{"formula": "hexagonal Fe3Ge", "case": "substitutional Ni impurity at the Fe site, 16.7% Ni", "xc": "WC", "density of states within about 0.4 eV of the Fermi energy [states/eV per atom]": 0.759, "spin polarisation of the electronic states near the Fermi level [%]": -27.96, "total spin magnetic moment of the cell [μ_B]": 11.61, "largest local spin magnetic moment μ_spin [μ_B]": 2.384}
{"formula": "Sc2Mn3Al", "sg": "R-3m", "case": "neutral Al vacancy, 24-atom cell", "xc": "r2SCAN+rVV10", "density of states within about 0.4 eV of the Fermi energy [states/eV per atom]": 0.881}
{"formula": "NbAu2Ga", "sg": "Cmmm", "xc": "r2SCAN", "density of states within about 0.4 eV of the Fermi energy [states/eV per atom]": 0.500}
{"formula": "B2 VRu", "sg": "Pm-3m", "case": "substitutional Cu impurity at the vanadium site, 12.5% Cu", "xc": "HSE06", "density of states within about 0.4 eV of the Fermi energy [states/eV per atom]": 0.832}
{"formula": "Hf10VSnSb4", "sg": "C2", "case": "P substituting for Sb, 1 in 8", "xc": "PBEsol", "density of states within about 0.4 eV of the Fermi energy [states/eV per atom]": 0.801}
{"formula": "YPdZnGe2", "sg": "I-4m2", "case": "neutral Zn vacancy, 25-atom cell", "xc": "PBEsol", "density of states within about 0.4 eV of the Fermi energy [states/eV per atom]": 0.278}
{"formula": "Cu3Au-type Mn3Ge", "case": "substitutional Cd impurity at the Mn site, 1 in 24", "xc": "PBEsol", "density of states within about 0.4 eV of the Fermi energy [states/eV per atom]": 1.092, "spin polarisation of the electronic states near the Fermi level [%]": 35.53, "total spin magnetic moment of the cell [μ_B]": 41.67, "largest local spin magnetic moment μ_spin [μ_B]": 2.060}
{"formula": "Mg3Cu8In", "sg": "P3m1", "xc": "r2SCAN", "density of states within about 0.4 eV of the Fermi energy [states/eV per atom]": 0.348}
{"formula": "HfZr2TiN4", "sg": "P3m1", "case": "neutral N vacancy (next to 2 N, 3 Ti and 3 Zr), 32-atom cell", "xc": "PBEsol", "density of states within about 0.4 eV of the Fermi energy [states/eV per atom]": 0.343}
{"formula": "B2 RhIn", "case": "substitutional Sb impurity at the In site, 1 in 16", "xc": "PBEsol", "density of states within about 0.4 eV of the Fermi energy [states/eV per atom]": 0.574}
{"formula": "Pt2GaS3", "sg": "Cm", "case": "on the lattice of Ni2GaS3", "xc": "HSE06", "density of states within about 0.4 eV of the Fermi energy [states/eV per atom]": 0.231}
{"formula": "Cu4GaGe", "sg": "Imma", "case": "substitutional Pt impurity at the Cu site (next to 7 Cu, 4 Ga and 1 Ge), 6.25% Pt", "xc": "r2SCAN", "remark": "doubtful: the cells may differ in a second way, such as a distortion that only some of them made, so their differences needn't come from the stated change", "density of states within about 0.4 eV of the Fermi energy [states/eV per atom]": 0.226}
{"formula": "NbMoB4", "sg": "P6/mmm", "case": "2 + 2 superlattice", "xc": "r2SCAN", "density of states within about 0.4 eV of the Fermi energy [states/eV per atom]": 0.407}
{"formula": "Cr2MoRu", "sg": "R-3m", "xc": "SCAN+rVV10", "density of states within about 0.4 eV of the Fermi energy [states/eV per atom]": 1.335}
{"formula": "LaRhPtAl2", "sg": "P4/nmm", "xc": "r2SCAN", "density of states within about 0.4 eV of the Fermi energy [states/eV per atom]": 0.528}
{"formula": "ScIrGa", "sg": "Pnma", "case": "substitutional Pb impurity at the Ga site, 1 in 8", "xc": "HSE06", "density of states within about 0.4 eV of the Fermi energy [states/eV per atom]": 0.394}
{"formula": "Ba3CaSn2Bi2", "sg": "Fmmm", "xc": "r2SCAN", "density of states within about 0.4 eV of the Fermi energy [states/eV per atom]": 0.479, "maximum phonon frequency at Γ (simulation cell) [1/cm]": 130.7}
{"formula": "Nb5Si3", "sg": "Fmmm", "case": "Bi substituting for Nb (4-fold site), 1 in 20", "xc": "r2SCAN", "density of states within about 0.4 eV of the Fermi energy [states/eV per atom]": 0.467}
{"formula": "CaAu2Zn5", "sg": "Immm", "case": "neutral N interstitial, 24-atom cell", "xc": "HSE06", "density of states within about 0.4 eV of the Fermi energy [states/eV per atom]": 0.299}
{"formula": "CaZn", "sg": "P4/mmm", "case": "on the lattice of EuZn", "xc": "LDA+U", "density of states within about 0.4 eV of the Fermi energy [states/eV per atom]": 0.691}
{"formula": "CaMgY2O8", "sg": "Cm", "xc": "r2SCAN", "density of states within about 0.4 eV of the Fermi energy [states/eV per atom]": 0.785}
{"formula": "V3IrRh", "sg": "I4mm", "xc": "PBEsol", "density of states within about 0.4 eV of the Fermi energy [states/eV per atom]": 0.986, "energy relative to the Cmmm ordering [meV/atom]": 2.134}
{"formula": "MoCoPt14", "sg": "P4/mmm", "case": "neutral Mo-on-Pt antisite (site 5 of 5), 32-atom cell", "xc": "BLYP", "density of states within about 0.4 eV of the Fermi energy [states/eV per atom]": 1.128, "spin polarisation of the electronic states near the Fermi level [%]": -12.84, "total spin magnetic moment of the cell [μ_B]": 6.235, "largest local spin magnetic moment μ_spin [μ_B]": 2.009}
{"formula": "La3Rh4Ge4", "sg": "Immm", "xc": "SCAN+rVV10", "density of states within about 0.4 eV of the Fermi energy [states/eV per atom]": 0.518}
{"formula": "L12 Ni3Fe", "case": "substitutional Ta impurity at the Ni site, 1 in 24", "xc": "PBEsol", "density of states within about 0.4 eV of the Fermi energy [states/eV per atom]": 0.915, "spin polarisation of the electronic states near the Fermi level [%]": -54.86, "largest local spin magnetic moment μ_spin [μ_B]": 2.858}
{"formula": "Nb4Se3S3", "sg": "P-1", "case": "2 + 2 superlattice", "xc": "HSE06", "remark": "doubtful: the cells may differ in a second way, such as a distortion that only some of them made, so their differences needn't come from the stated change", "density of states within about 0.4 eV of the Fermi energy [states/eV per atom]": 0.271}
{"formula": "CaLaIr3Rh", "sg": "R-3m", "case": "on the lattice of SrCaIr3Rh", "xc": "r2SCAN", "density of states within about 0.4 eV of the Fermi energy [states/eV per atom]": 0.740}
{"formula": "GeCr2VSe6", "sg": "R3", "case": "neutral H interstitial, 40-atom cell", "xc": "r2SCAN", "density of states within about 0.4 eV of the Fermi energy [states/eV per atom]": 0.320, "spin polarisation of the electronic states near the Fermi level [%]": 32.96, "total spin magnetic moment of the cell [μ_B]": 29.82}
{"formula": "Zr2Fe3Si", "sg": "P63/mmc", "xc": "HSE06", "density of states within about 0.4 eV of the Fermi energy [states/eV per atom]": 0.435, "spin polarisation of the electronic states near the Fermi level [%]": -15.73, "largest local spin magnetic moment μ_spin [μ_B]": 2.803}
{"formula": "TaNb14Sn", "sg": "P4/mmm", "case": "neutral Nb vacancy (site 4 of 5), 32-atom cell", "xc": "r2SCAN", "density of states within about 0.4 eV of the Fermi energy [states/eV per atom]": 1.021}
{"formula": "NbSeS", "sg": "Pm", "xc": "rev-vdW-DF2", "density of states within about 0.4 eV of the Fermi energy [states/eV per atom]": 0.599}
{"formula": "HfZr3N", "sg": "Pm-3m", "xc": "PBEsol", "density of states within about 0.4 eV of the Fermi energy [states/eV per atom]": 0.832}